Calculated properties

r²SCANh gives LiScS2 (R-3m) a computed band gap E_g of 2.50 eV.